DFT results

Within r2SCAN+rVV10, trogtalite (cobalt diselenide) is found to have a volume of the unit cell (12 atoms) of 200.6 Å³. Within DFT-PBEsol, Ta3Pd2 (I4/mmm) is found to have a unit cell volume of 163.8 Å³ and a number of atoms in the cell of 10.